Calculated properties

Compound  Symmetry  Method  Remark  Energy of formation [eV per atom]  experiment
triclinic FrZnBP2O8  P-1, no. 2  r2SCAN meta-GGA  -  -2.41  -
monoclinic Li4ZnRuO6 (lithium zinc ruthenium oxide)  C2, no. 5  r2SCAN meta-GGA  -  -1.71  -
rhombohedral Cd4Zn3S5Te2  R3m, no. 160  WC  doubtful: it includes the strain energy of another functional's geometry  -0.55  -
BiAm3O3  C2/m  r2SCAN meta-GGA  -  -2.59  -
Cs2Cm2O5  Imma  r2SCAN meta-GGA  -  -2.38  -
rhombohedral intermetallic SrNiCuGa  R3m, no. 160  r2SCAN meta-GGA  -  -0.31  -
YAgSe2  P-421m  r2SCAN meta-GGA  -  -1.45  -
tetragonal LiBeP (lithium beryllium phosphide)  P4/nmm, no. 129  r2SCAN+rVV10  -  -0.66  -
monoclinic FeAuSb4 (iron gold antimonide)  P21/c, no. 14  SCAN+rVV10  doubtful: it includes the strain energy of another functional's geometry  -0.04  -
B2 RuAl  Pm-3m  DFT (PBEsol)  -  -0.63  formation enthalpy = -120 kJ/mol, or -0.64 eV/atom
triclinic BeAl2Te2Se2  P1, no. 1  r2SCAN+rVV10  -  -0.73  -
cubic intermetallic Tb4PtGa12  Im-3m, no. 229  r2SCAN meta-GGA  -  -0.69  -
monoclinic Cd2MgSeTe2  Cm, no. 8  r2SCAN meta-GGA  -  -0.81  -
CsCl-type LuIr  -  PET-MAD (a learned potential that was trained on r2SCAN), at its own relaxed structure and not DFT's  -  -0.98  formation enthalpy = -171 kJ/mol (298 K, high temperature calorimetry)
Rb3Ag2CrCl9  P-3m1  r2SCAN+U+rVV10  -  -1.51  -
orthorhombic intermetallic Ca3Pd6Bi5  Immm, no. 71  r2SCAN meta-GGA  -  -0.60  -
tetragonal SrFe2As2 (strontium iron arsenide)  I4/mmm, no. 139  PBE0  -  -0.70  -
tetragonal Bi2ZnO4 (bismuth zinc oxide)  P42/mbc, no. 135  r2SCAN meta-GGA  -  -1.34  -
cubic Na6VBr8 (sodium vanadium bromide)  Fm-3m, no. 225  r2SCAN+U+rVV10  -  -1.67  -
scheelite-type LiScF4  -  r2SCAN meta-GGA  -  -3.90  -
cubic TlBiSn6Te8 (thallium bismuth tin telluride)  Fm-3m, no. 225  r2SCAN+rVV10  -  -0.29  -
triclinic C14H15FO3S  P-1, no. 2  r2SCAN+rVV10  -  -0.29  -
Ti4PtLi  P4/mmm  DFT-LDA  doubtful: it includes the strain energy of another functional's geometry  -0.22  -
orthorhombic Cs2Li2HfSe4 (cesium lithium hafnium selenide)  C222, no. 21  r2SCAN+rVV10  -  -1.54  -